Simulation summary

* PaHS2 (R3m): r2SCAN+rVV10 in-plane (ab) electron effective mass 3.5 m0
* Hf4MnFe3 (P4/mmm): r²SCAN (remark: metallic, and in good metals electrons carry most of the heat) ratio of bulk to shear moduli (K/G) 1.69, speed of sound (longitudinal) 4.26 km s⁻¹, transverse wave speed cT 2.45 km s⁻¹, average sound velocity 2.72 km s⁻¹, Debye temperature 322 K, minimal lattice thermal conductivity (k_min) 0.81 W/m-K